La3Ag9Ga2 [Immm] | r2SCAN | cell volume V 609.8 Å³ | number of formula units Z 2
lithium gallium oxide (LiGaO2) [P41212] | SevenNet-0+D3(BJ) (machine-learned potential) | volume of the unit cell (16 atoms) 181.2 Å³
La6MgRu2 [C2/m] | r2SCAN | unit-cell volume 533.0 Å³ | number of atoms in the cell 18
In2SnSe4 [Pnma] | r2SCAN+rVV10 | conventional cell volume 704.5 Å³ | number of formula units Z 4
ordered Ge0.1Si0.9 [I-4m2] | GFN1-xTB (tight binding) | unit cell volume 443.8 Å³ | number of atoms in the cell 20
SrCu2S2 [P-3m1] | PBEsol | unit cell volume (Z = 1) 89.14 Å³ | volume per atom 17.83 Å³
sodium disilicate (Na2Si2O5) [Pbcn] | r2SCAN | volume of the unit cell 482.4 Å³ | number of atoms in the cell 36 | volume per atom 13.40 Å³
MoPt5 [P-62m] | PBEsol | cell volume V (6 atoms) 90.03 Å³
TiGe [R-3m] | PBE | cell volume V (hexagonal axes) 98.65 Å³ | number of formula units Z 3
Hf2Be2C3 [R-3m] | r2SCAN | unit cell volume (hexagonal axes, Z = 3) 213.2 Å³ | volume per atom 10.15 Å³
BaGeAs [P-6m2] | HSE06 | unit cell volume (3 atoms) 87.32 Å³
KMgSb [P4/nmm] | r2SCAN | unit cell volume (Z = 2) 191.7 Å³ | volume per atom 31.95 Å³